First-principles data

r²SCAN+U predicts that BeTi11O20 (P-1) has a unit cell volume (64 atoms) of 706.6 Å³.